First-principles data

## Hf2IrPd, (001) film, about 9 Å thick (on the ordered crystal's own axes), with Co for the outermost Ir
PBEsol results
mean NN distance: 2.597 Å
geometric thickness (center to center of the outermost atoms): 6.553 Å
nearest-neighbour separation between a substitutional atom and the host film: 2.515 Å

## MnS2 in P63mc, spins up-down-up-down
rev-vdW-DF2 results
mean NN distance: 2.322 Å

## Hf6N2O in P-31m, on the lattice of Ti6N2O
r²SCAN results
mean NN distance: 2.125 Å
average distance from the Hf site to its 3 nearest neighbors: 2.128 Å

## Cd4Sn2SeTe5 in P3m1, on the lattice of Pb4Sn2SeTe5
PBEsol results
mean NN distance: 2.956 Å
average distance from the Cd site to its 6 nearest neighbors: 3.161 Å

## CsRbSn2O3 in R-3m, +1.2% shear strain between [1-100] and [0001]
HSE06 results
mean NN distance: 2.365 Å
min. O–1NN distance: 2.049 Å
first-shell O bond distance (max.): 2.052 Å

## SiP2O6F2 in P-3, +1.5% biaxial strain in the (0001) plane, other dimensions held
HSE06+D3 results
mean NN distance: 1.532 Å
min. Si–1NN distance: 1.762 Å
first-shell Si bond distance (max.): 1.762 Å

## TaV2CrN4 in R3m, on the lattice of TaNb2CrN4
r²SCAN results
mean NN distance: 2.122 Å
average distance from the V site to its 6 nearest neighbors: 2.178 Å

## Pt3Au2 in P-3m1, +3% biaxial strain in the (11-20) plane, other dimensions held
r²SCAN results
mean NN distance: 2.794 Å
min. Pt–1NN distance: 2.794 Å
first-shell Pt bond distance (max.): 2.984 Å

## RbCo2Se2 (101) in I4/mmm, 7.4 Å film
PBEsol results
mean NN distance: 2.472 Å
film thickness t from the outermost nuclear positions: 6.357 Å
minimum interatomic distance: 2.180 Å

## TiSnS4 in P-3m1, +2.25% biaxial strain in the (0001) plane, other dimensions held
r²SCAN+D3(BJ) results
mean NN distance: 2.516 Å
min. S–1NN distance: 2.472 Å
first-shell S bond distance (max.): 2.560 Å

## Ti5Ta (10-10) in P-62m, 13.0 Å film
PBEsol results
mean NN distance: 2.775 Å
film thickness t from the outermost nuclear positions: 11.63 Å
minimum interatomic distance: 2.672 Å

## TiAu4 in I4/m, +2% biaxial strain in the (001) plane, other dimensions held
r²SCAN results
mean NN distance: 2.831 Å
min. Au–1NN distance: 2.822 Å
first-shell Au bond distance (max.): 3.114 Å

## Pb2STe in R3m, (11-20) surface, 10.6 Å film
HSE06 results
mean NN distance: 2.839 Å
film thickness t from the outermost nuclear positions: 9.258 Å
minimum interatomic distance: 2.681 Å

## Sr4WSnO8 in P4/mmm, +4.5% uniaxial strain along [100], other dimensions held
r²SCAN results
mean NN distance: 2.161 Å
min. W–1NN distance: 1.990 Å
first-shell W bond distance (max.): 2.080 Å

## tantalum diarsenide (101) in I4/mmm, 9.5 Å film
r²SCAN results
mean NN distance: 2.661 Å
film thickness t from the outermost nuclear positions: 8.696 Å
minimum interatomic distance: 2.637 Å

## SrVS3 in Pm-3m, on the lattice of SrSiS3
r²SCAN results
mean NN distance: 2.520 Å
average distance from the V site to its 6 nearest neighbors: 2.328 Å

## magnesium germanium nitride in I-42d, -3.6% biaxial strain in the (110) plane, other dimensions held
r²SCAN results
mean NN distance: 1.879 Å
min. Mg–1NN distance: 2.016 Å
first-shell Mg bond distance (max.): 2.030 Å

## Ti2Ni, (101) film, about 14 Å thick ({310} on the underlying cubic axes), with Sc for the outermost Ti
PBEsol results
mean NN distance: 2.553 Å
geometric thickness (center to center of the outermost atoms): 13.45 Å
nearest-neighbour separation between a substitutional atom and the host film: 2.602 Å

## Gd2Pd6In in P-3m1, +1.5% uniaxial strain along [0001], other dimensions held
PBEsol results
mean NN distance: 2.685 Å
min. Gd–1NN distance: 2.938 Å
first-shell Gd bond distance (max.): 3.532 Å

## Sr3Ca5As4 in C2, +2.25% shear strain between [010] and [001]
r²SCAN results
mean NN distance: 3.033 Å
min. As–1NN distance: 2.935 Å
first-shell As bond distance (max.): 3.644 Å

## InGaS2 in R3m, on the lattice of InGaSe2
r²SCAN+D3(BJ) results
mean NN distance: 2.478 Å
average distance from the S site to its 3 nearest neighbors: 2.478 Å

## Zr5VRu4 (110) in P4/mmm, 6.8 Å film
PBEsol results
remark: doubtful
mean NN distance: 2.716 Å
film thickness t from the outermost nuclear positions: 4.646 Å
minimum interatomic distance: 2.637 Å

## In2SSe2 in R3m, on the lattice of Sb2SSe2
r²SCAN+D3(BJ) results
mean NN distance: 2.678 Å
average distance from the In site to its 6 nearest neighbors: 2.785 Å

## Y2Co4AlGa3 in Amm2, on the lattice of Y2Rh4AlGa3
r²SCAN results
mean NN distance: 2.548 Å
average distance from the Co site to its 4 nearest neighbors: 2.379 Å